formula & symmetry & method & remark & result \\
\hline
lanthanum oxide LaO2 & #63 & r2SCAN & - & conventional cell volume 169.2 Å³; number of formula units Z 4; volume per atom 14.10 Å³ \\
lead cadmium telluride PbCdTe2 & #140 & PBE & - & unit-cell volume 490.2 Å³; number of atoms in the cell 16 \\
Mg2ZnS2Se & #5 & r2SCAN & - & cell volume (12 atoms) 225.0 Å³ \\
triclinic copper tungstate & - & LDA & doubtful & volume of the conventional unit cell 123.5 Å³; number of formula units Z 2 \\